First-principles data

Q: What does HSE06 hybrid DFT give for Li6NICl2 (C2/m)?
A: The theoretical smallest direct band-gap energy Eg,dir is 3.73 eV, the theoretical band gap in the presence of spin-orbit coupling is 3.63 eV and the theoretical Eg^dir (with SOC) is 3.72 eV.

Task: estimate the r2SCAN meta-GGA result for Nb3Ir (Pm-3n).
Answer: ρ_calc 11.46 g/cm³, E_hull (compound itself excluded from the hull) -115 meV/atom, E_coh 7.09 eV atom⁻¹ and N(EF) 0.54 per eV per atom
Measurements on it find a density of 11.52 g/cm³.

Task: estimate the r2SCAN meta-GGA result for ScTi2ZnN (P4/mmm).
Answer: imaginary part of the dielectric constant due to interband transitions at 3 eV 14 and imaginary part of the dielectric constant due to interband transitions at 5 eV 7.7

Q: What does r2SCAN meta-GGA give for Sc2GeO5 (C2/c)?
A: The effective electron mass at 15° to the a direction is 1.2 m_e, the electron effective mass along b is 1.4 m_e and the electron effective mass at 15° from c* is 2.3 m_e.

Q: What does r2SCAN meta-GGA give for Tl3BS3 (P2_1/m)?
A: The average on-site harmonic force constant for thallium is 27 N/m, the average on-site harmonic force constant for boron is 280 N/m and the average on-site harmonic force constant for sulfur is 132 N/m.

Task: estimate the PBEsol+DMFT result for Mo2WH3 (Cmcm).
Answer: largest local d moment surviving at long times in the paramagnet 0.072 μ_B, largest equal-time local magnetic moment of any d shell 1.751 μ_B and quasi-particle mass in units of the bare band mass 1.083

Task: estimate the r²SCAN+rVV10 result for RbCeTeS (R3m).
Answer: absolute local spin moment on Ce including SOC 1.00 μ_B

Task: estimate the HSE06 hybrid DFT result for Ba2Te2SeS (P1).
Answer: theoretical lowest direct bandgap 1.613 eV

Q: What does r2SCAN meta-GGA give for the Sr7CaCr8O32(100) surface (P1) (ISPIN = 1)?
A: The E_surf is 0.38 J/m².

Q: What does r2SCAN meta-GGA give for defect chalcopyrite ZnGa2Se4 (I-4) (remark: signs depend on the cell's orientation)?
A: The Pockels coefficient r41 is -3.33 pm/V, the Pockels coefficient r63 is -3.27 pm/V, the Pockels coefficient r51 is 0.37 pm/V and the Pockels coefficient r13 is 0.33 pm/V.

Q: What does PET-OMAD-S (machine-learned potential) give for BeCd2ZnS4 (R3m)?
A: The frequency of the lowest Γ-point optical mode (negative values denote imaginary frequencies) is 34.84 cm⁻¹, the lattice thermal conductivity at room temperature, averaged over x, y and z is 4.523 W m-1 K-1, the lattice thermal conductivity κ⊥ (normal to c) at room temperature is 5.403 W m-1 K-1, the lattice contribution to the c-axis thermal conductivity at room temperature is 2.765 W m-1 K-1 and the Tr(κL)/3 at room temperature with zero isotopic mass variance is 4.681 W m-1 K-1.

Q: What does r2SCAN meta-GGA give for BaMgAl (I4/mmm) (uniaxial strain ∥ [110]: +2%)?
A: The frequency of the lowest Γ-point optical mode (negative values denote imaginary frequencies) is 67.20 cm⁻¹.